Crystal & Space group & Case & Theory & Remark & Result \\
\hline
monoclinic Mg$_{4}$Mo$_{2}$O$_{9}$ & C2/c & - & r2SCAN+U & - & electron density of states mass 12 m_e; effective density of conduction states at 300 K 1e+21 per cm³; distance to the next conduction band of its spin 0.00 eV; distance to the conduction bottom of the other spin 0.51 eV; hole mass 14 m_e; hole density of states mass 10 m_e \\
orthorhombic SrLaCuSe$_{3}$ & Cmcm & - & r2SCAN+rVV10 & - & energy of formation -1.82 eV/atom \\
amorphous Zr42Hf32Si26 oxide & - & - & r2SCAN+rVV10 & a learned potential made the glass & density 5.87 g/cm³ \\
Pt2Mo-type MoNi2 & Immm & - & GAM & - & energy of formation 0.01 eV/atom \\
monoclinic Ni$_{3}$Ir & C2/m & - & r2SCAN meta-GGA & - & absorption of a small sphere in water (400 to 700 nm) 10 μm²/μm³; absorption of a small sphere in water (700 to 1350 nm) 2.7 μm²/μm³ \\
Mg2ZnO3 & Cmcm & - & HSE06 hybrid DFT & - & computed band gap 4.18 eV \\
triclinic V$_{4}$OF$_{11}$ & P1 & - & r2SCAN+U shifted to the HSE06 gap & - & refractive index at long wavelengths 1.73; electronic permittivity 2.99; refractive index at 589 nm 1.81; birefringence at long wavelengths 0.270; birefringence at 589 nm 0.352; Abbe number 9.0 \\
monoclinic CrPSe$_{3}$ & P2$_{1}$/m & - & r2SCAN+rVV10 shifted to the HSE06 gap & - & computed onset above band gap 0.15 eV; onset of direct absorption at 10 per μm 1.53 eV; direct absorption at 589 nm 29 per μm; efficiency of an ideal solar cell 0.5 μm thick by direct absorption 25.9 % \\
tetragonal FeRh$_{4}$AuGa$_{2}$ & P4/mmm & (001) biaxial strain, ε$_{∥}$ = +3%, ε$_{⊥}$ = 0 & DFT (PBEsol) & - & net moment 0.56 μB/atom \\
orthorhombic Li$_{2}$Mn$_{2}$GeO$_{5}$ & Pnma & - & r2SCAN meta-GGA & - & bulk modulus 87 GPa \\
rhombohedral MgZn$_{3}$S$_{2}$Te$_{2}$ & R3m & - & SCAN0 & - & computed band gap 2.32 eV \\
film of sodium bromide (100) on RbDyS$_{2}$(0001) & - & - & r2SCAN+rVV10 & - & work of separation 0.129 J/m²; shortest distance across 3.40 Å; interface dipole 0.346 eV \\
orthorhombic Tb$_{3}$GaO$_{6}$ & Cmc2$_{1}$ & - & r2SCAN meta-GGA & - & strongest Raman line 646 cm-1; mean electronic permittivity 3.90 \\
stannite CuZn2GaSe4 & I-42m & electrons & HSE06+SOC & - & Seebeck coefficient at 600 K (doping 1e+18 per cm³) -324 μV/K; Seebeck coefficient at 600 K (doping 1e+19 per cm³) -146 μV/K; Seebeck coefficient at 600 K (doping 1e+20 per cm³) -45 μV/K \\
orthorhombic Ag$_{2}$ZnFeF$_{7}$ & Imma & - & r2SCAN+U & - & nearest neighbours (Fe–F) 1.92 Å; nearest neighbours (Zn–F) 2.00 Å; nearest neighbours (Ag–F) 2.29 Å \\
trigonal Ti$_{3}$VSn$_{2}$N$_{2}$ & P3m1 & - & r2SCAN meta-GGA & - & field gradient Vzz (V) 0.69 ×10²¹ V/m²; field gradient's asymmetry (V) 0.04; quadrupole coupling size (V) 0.872 MHz; highest NQR line (V) 0.187 MHz \\